Calculated properties

| formula | space group | case | experiment | method | result |
|---|---|---|---|---|---|
| Pt$_{2}$Ni$_{2}$Nb | C2/c | - | - | DFT-r2SCAN | absorptive part of the interband relative permittivity at 3 eV 24; absorptive part of the interband relative permittivity at 5 eV 9.2 |
| AlAgLa$_{4}$ | P4/mmm | - | - | DFT-r2SCAN | compression modulus 36 GPa |
| Ba2Ca2P2Se | I4/mmm | holes | - | HSE06 with spin–orbit coupling | thermoelectric power at 900 K and a carrier density of 1e+18 cm⁻³ 562 uV/K; thermoelectric power at 900 K and a carrier density of 1e+19 cm⁻³ 470 uV/K; thermoelectric power at 900 K and a carrier density of 1e+20 cm⁻³ 277 uV/K; thermoelectric power at 900 K and a carrier density of 1e+21 cm⁻³ 112 uV/K |
| WSrO$_{4}$ | P2/c | - | WSrO4 (scheelite, I41/a): density 6.35 g/cm³ (calculated from X-ray cell) | DFT-PBEsol | mass per unit volume 6.750 g/cm3; mean NN distance 1.942 Å; unit-cell edge length a 5.387 Å; b 5.774 Å; c 5.329 Å; cell angle beta (conventional cell) 95.26 degrees |